Calculated properties

CuFeAlO4 [C2221] by r²SCAN+U -> V_zz at the Cu nucleus -19.6 ×10²¹ V/m², asymmetry parameter η of the Cu EFG tensor 0.51, magnitude of C_Q(Cu) 104 MHz, maximum copper nuclear quadrupole resonance (NQR) frequency 54.4 MHz, V_zz at the Fe nucleus 5.62 ×10²¹ V/m², asymmetry parameter η of the Fe EFG tensor 0.20
Fe3 Sn7 [Im-3m] by r2SCAN meta-GGA -> mass density 7.90 g/cm3, energy relative to competing phases 228 meV/atom, cohesive energy per atom 3.45 eV per atom, D(E_F) 0.62 per eV per atom
Ba2 F1 O3 Y1 [P4/nmm] by r2SCAN meta-GGA -> 2p-projected electron count per F site in the occupied bands 5.8, occupied F 2p band center relative to the valence band maximum -3.67 eV
C6H5BKN3 [P-1] by r²SCAN with spin–orbit coupling -> r²SCAN bandgap including SOC 4.87 eV
Cu1 Li1 O1 [I4/mmm], hole carriers by r²SCAN with spin–orbit coupling (remark: The undoped crystal's own electrons and holes change the coefficient by 10 μV/K or more up to 10¹⁸ per cm³ at 900 K, and the second set's often at heavier doping and lower temperature too. Those values hang on the gap, and on giving electrons and holes the same relaxation time. r2SCAN usually makes a gap too narrow. HSE06 gives these bands a gap of 2.29 eV) -> S at carrier concentration 1e+18 cm⁻³ and T = 900 K 785 μV K⁻¹, S at carrier concentration 1e+19 cm⁻³ and T = 900 K 599 μV K⁻¹, S at carrier concentration 1e+20 cm⁻³ and T = 900 K 402 μV K⁻¹, S at carrier concentration 1e+21 cm⁻³ and T = 900 K 216 μV K⁻¹
copper [C2/m] by DFT (PBEsol) -> electronic density of states near the Fermi level (within about 0.4 eV) 0.285 states/eV per atom
Ca1 Co4 Ge4 La1 [P4/mmm], Y_La center, 1 in every 4 substituted by DFT (PBEsol) -> electronic density of states near the Fermi level (within about 0.4 eV) 0.700 states/eV per atom
Pt2AgSn [Fm-3m] by r2SCAN meta-GGA -> free-carrier plasma frequency 7.83 eV, r.m.s. Fermi speed 10.3 ×10⁵ m/s, figure of merit ρ_0λ 8.29 ×10⁻¹⁶ Ω m²
C8H11Cl2N3O4 [P-1] by r²SCAN+rVV10 -> 2p-projected electron count per C site in the occupied bands 2.4, occupied C 2p band center relative to the valence band maximum -5.74 eV, 1s-projected electron count per H site in the occupied bands 0.6, occupied H 1s band center relative to the valence band maximum -6.02 eV, 2p-projected electron count per O site in the occupied bands 4.4, occupied O 2p band center relative to the valence band maximum -3.66 eV
Al2 Mg3 N4 [C2/c], free carriers (electrons) by r²SCAN with spin–orbit coupling -> S at carrier concentration 1e+18 cm⁻³ and T = 600 K -427 μV K⁻¹, S at carrier concentration 1e+19 cm⁻³ and T = 600 K -235 μV K⁻¹, S at carrier concentration 1e+20 cm⁻³ and T = 600 K -83 μV K⁻¹
Cl6 In1 Na1 Pa1 [P-31c] by r²SCAN+rVV10 -> valence-band separation E_v1 − E_v2 within the VBM spin channel 0.00 eV, energy offset to the valence-band maximum of the other spin channel 1.33 eV
Bi1 Cu2 Y5 [I4/mcm] by r2SCAN meta-GGA -> ⟨V_Bader⟩(Y) 19.8 Å^3, ⟨V_Bader⟩(Cu) 30.4 Å^3, ⟨V_Bader⟩(Bi) 44.3 Å^3